Simulation summary

With r2SCAN+rVV10 with HSE06 band edges, we obtain for an Al_Tb center in Sr₂TbAlSe₅ (Cmc2₁, #36) (defect formation energy minimized over growth conditions) a formation energy at the VBM for charge state +2 of 0.79 eV, a formation energy at the VBM for charge state +1 of 0.48 eV, a formation energy at the VBM for charge state 0 of 0.73 eV, a formation energy at the VBM for charge state -1 of 3.25 eV and a formation energy at the VBM for charge state -2 of 6.38 eV. Calculations on Ca₂Ag₃AlSn₄ (P4̄m2, #115) with r²SCAN yield a plasma frequency of 4.60 eV, a square root of the mean-square Fermi velocity of 9.55 ×10⁵ m/s, an electrical resistivity times electron MFP of 23.3 ×10⁻¹⁶ Ω m², a minimum plasma frequency of 1.34 eV, a highest plasma frequency ωp in any direction of 5.56 eV and a ρλ product along the best axis of 16.1 ×10⁻¹⁶ Ω m². With r2SCAN+rVV10, we obtain for amorphous SiO₂-Nb₂O₅-Ta₂O₅-PbO (molar ratio 48.9:23.7:20.1:7.2) (remark: a learned potential made the glass; this method failed its lab check; its conductivities tend to be low) a thermal conductivity at 100 K from Allen-Feldman theory of 0.335 W m⁻¹ K⁻¹, a thermal conductivity at 150 K from Allen-Feldman theory of 0.445 W m⁻¹ K⁻¹, a thermal conductivity at 200 K from Allen-Feldman theory of 0.522 W m⁻¹ K⁻¹, a thermal conductivity at 250 K from Allen-Feldman theory of 0.579 W m⁻¹ K⁻¹, a thermal conductivity at 400 K from Allen-Feldman theory of 0.684 W m⁻¹ K⁻¹ and a thermal conductivity at 500 K from Allen-Feldman theory of 0.722 W m⁻¹ K⁻¹. Calculations on amorphous In75Si25 oxide with r2SCAN+rVV10 (remark: a learned potential made the glass) yield an isochoric specific heat capacity from harmonic phonons at 500 K of 0.481 kJ/(kg K) and an isochoric specific heat capacity from harmonic phonons at 600 K of 0.499 kJ/(kg K). Calculations on Fr₂NpO₂Br₄ (P2₁/c, #14) with r2SCAN+U yield an atomic volume of 35.8 Å^3/atom. With r2SCAN+rVV10, we obtain for Cs₄Y₃NpTe₈ (R3̄m, #166) a valence-band effective DOS at 300 K of 1.2e+19 cm⁻³, an energy separation to the next valence band of the same spin of 0.16 eV and a magnitude of the VBM offset between spin channels of 0.64 eV. With r2SCAN+rVV10, we obtain for PdGeSe₃ (C2/m, #12) (at 300 kelvin) a κL along a in a single 100 nm grain of 0.69 W m⁻¹ K⁻¹, a b-axis κph within one 100 nm crystallite of 13 W m⁻¹ K⁻¹ and a phonon thermal conductivity in the c direction inside one 100 nm grain of 0.73 W m⁻¹ K⁻¹. Calculations on a Cd₃Co gate electrode on Al₂O₃ with r²SCAN (remark: a learned potential made the glass; this method failed a lab check: effective work function on HfO₂) yield an eWF of 3.993 eV. With r2SCAN+D3(BJ), we obtain for Nb₂Sn₃Se₁₀ (C2/m, #12) (fixed Nb₂Sn₃S₁₀ cell) an electronic density of states near the Fermi level (within about 0.4 eV) of 0.305 states/eV per atom. Calculations on AlGePo (R3̄m, #166) with HSE06 yield a formation energy per atom of -0.23 eV atom⁻¹. Calculations on LiZn₂V₃O₈ (C2/c, #15) with r2SCAN+U yield a formation energy relative to the convex hull of 15 meV atom⁻¹ and a calculated density of 4.86 g/cm3. With r²SCAN, we obtain for CaPbF6 (Fm-3m) a shortest Pb–F distance of 2.07 angstrom and a shortest Ca–F distance of 2.24 angstrom. With GFN1-xTB (tight binding), we obtain for GaAl₃P₂As₂ (Amm2, #38) (at 6 gigapascals) an atomic volume of 20.3 Å^3/atom. With HSE06 + spin-orbit coupling, we obtain for n-type conduction in KBO₂ (R3̄c, #167) a thermoelectric power (TEP) at 900 K with doping of 1e+18 per cubic centimetre of -567 μV K⁻¹, a thermoelectric power (TEP) at 900 K with doping of 1e+19 per cubic centimetre of -370 μV K⁻¹ and a thermoelectric power (TEP) at 900 K with doping of 1e+20 per cubic centimetre of -183 μV K⁻¹. With r²SCAN, we obtain for KCuHfSe2S (Cmcm) an average QTAIM atomic volume of K of 20.5 Å3, an average QTAIM atomic volume of Cu of 13.1 Å3, an average QTAIM atomic volume of Hf of 12.9 Å3, an average QTAIM atomic volume of Se of 32.6 Å3 and an average QTAIM atomic volume of S of 25.3 Å3. With r²SCAN, we obtain for ZrTaO₄ (P2₁/c, #14) a 44 component of the elastic stiffness tensor in Voigt notation of 122 GPa, a 55 component of the elastic stiffness tensor in Voigt notation of 76.8 GPa, a 66 component of the elastic stiffness tensor in Voigt notation of 160 GPa and a 25 component of the elastic stiffness tensor in Voigt notation of -22.3 GPa. Calculations on Sr₂Ag₇In (P4̄m2, #115) with r²SCAN yield a Sr-site Vzz of 2.55 ×10²¹ V/m², an asymmetry parameter η of the Sr EFG tensor of 0.47, a Sr NQCC (absolute value) of 18.8 MHz, a max. NQR freq. (Sr) of 3.07 MHz, an In-site Vzz of -7.95 ×10²¹ V/m² and an asymmetry parameter η of the In EFG tensor of 0.00. Calculations on MgGeP₂ (I4̄2d, #122) with r2SCAN+rVV10 yield a κL along a at 300 K (BTE, r2SCAN) of 21.69 W m⁻¹ K⁻¹, a κ_lat,b (300 K, BTE, r2SCAN) of 21.69 W m⁻¹ K⁻¹, a κL,c(300 K) from DFT (r2SCAN) + phonon BTE of 24.81 W m⁻¹ K⁻¹, a thermal-conductivity-weighted median phonon mean free path at 300 K from r2SCAN BTE calculations of 186.2 nm, an isotopically pure average lattice thermal conductivity at 300 K (r2SCAN, BTE) of 23.92 W m⁻¹ K⁻¹ and a 4-phonon to total scattering rate ratio for heat-carrying modes (phonon BTE, r2SCAN, 300 K) of 6.7 %. With HSEsol, we obtain for MgCd₃S₄ (P3m1, #156) a calculated E_gap of 2.47 eV. With r²SCAN, we obtain for Rb₄YNp₃O₁₂ (Im3̄m, #229) a density-of-states mass of conduction electrons of 1.7 m₀, an effective DOS Nc (T = 300 K) of 5.6e+19 cm⁻³, a spacing of the two lowest conduction bands in the spin channel of the CBM of 0.01 eV, an energy separation to the opposite-spin conduction band minimum of 0.25 eV, a hole effective mass of 11 m₀ and a valence band DOS mass of 6.9 m₀. With r²SCAN, we obtain for Bi3Hf on amorphous SiO2 (remark: a learned potential made the glass) an eWF of 4.135 eV, a vacuum work function of the electrode cleaved from the insulator of 4.193 eV and an unrelaxed interfacial separation energy per unit area of 0.032 J m⁻². With r2SCAN+rVV10, we obtain for Hf₃CoCu₃Si₂ (P6̄2m, #189) a formation energy per atom of -0.47 eV atom⁻¹. Calculations on Na₂BaPtH₈ (P3̄m1, #164) with r²SCAN yield a mh* (ab plane) of 0.52 m₀ and a hole effective mass along [001] of 8.9 m₀. With HSE06, we obtain for an Y₂CrO₆(110) slab (C2/c, #15) (terminated by O (out of 4 O), with O, Cr, O, 3 O (out of 4 O) and Y beneath, from the bulk band edges) a surface electron affinity (EA) of 5.72 eV. With optB88-vdW, we obtain for 3R-NbS2 (R3m) a lowest Γ-point phonon frequency excluding acoustic modes (imaginary reported as negative) of 208.4 cm^-1. Calculations on Cs₂CoCrS₄ (Fddd, #70) with r2SCAN+rVV10 yield an electron occupation of the 3p subshell per sulfur atom of 4.8 and a S 3p-band center vs. VBM (occupied states) of -3.38 eV. Calculations on LaHfTiIr₂ (I4̄m2, #119) with r²SCAN yield a DOS at EF with SOC of 1.02 per eV per atom and a cohesive energy with SOC of 6.33 eV atom⁻¹. With r²SCAN, we obtain for CrTa₆C₃S₆ (C2/m, #12) a Cr-site Vzz of -0.65 ×10²¹ V/m², an asymmetry parameter η of the Cr EFG tensor of 0.46, a Cr NQCC (absolute value) of 2.36 MHz and a max. NQR freq. (Cr) of 1.22 MHz. Calculations on SrRu₂O₆ (P3̄1m, #162) with OFR2 yield an atomic volume of 13.5 Å^3/atom. With HSE06, we obtain for InPO4 (I41/amd) a net magnetic moment μ of 0.00 Bohr magnetons per atom. With r²SCAN, we obtain for Sr₆N₃Cl₂F (P3̄m1, #164) an average partial charge on strontium by Bader partitioning of 1.44 e, an average partial charge on nitrogen by Bader partitioning of -2.01 e, an average partial charge on chlorine by Bader partitioning of -0.87 e and an average partial charge on fluorine by Bader partitioning of -0.91 e. Calculations on Mg₃TeO₆ (R3, #146) with HSE06 yield a calculated E_gap of 5.04 eV.